{"compound": "CaMgBiI", "space_group": "R-3m", "method": "r2SCAN+rVV10", "energy offset between the first and second valence bands [eV]": 0.00}
{"compound": "Hf3MnN (0 2 3) surface", "space_group": "Cmcm", "method": "r²SCAN", "surface energy σ [J/m^2]": 2.10}
{"compound": "Sc3Zr2Zn", "space_group": "P4/mmm", "method": "r²SCAN", "plasma frequency [eV]": 2.07, "root-mean-square Fermi velocity [×10⁵ m/s]": 2.16, "figure of merit ρ0λ [×10⁻¹⁶ Ω m²]": 27.7, "minimum plasma frequency [eV]": 1.42, "maximum Drude plasma frequency [eV]": 2.33, "ρ0λ along the best axis [×10⁻¹⁶ Ω m²]": 22.2}
{"compound": "Li2CaNi3O8", "space_group": "P4332", "method": "HSE", "theoretical minimum vertical gap between the valence and conduction bands [eV]": 2.95}